[r²SCAN] Ga3 Pd2 Sr4 (No. 12): CIELAB lightness L* = 82, a* = -2, CIE b* = 14, CIE 1976 a,b chroma = 14
[r²SCAN+rVV10] Bi5 In5 La2 (No. 12): ΔE_f = -0.4 eV per atom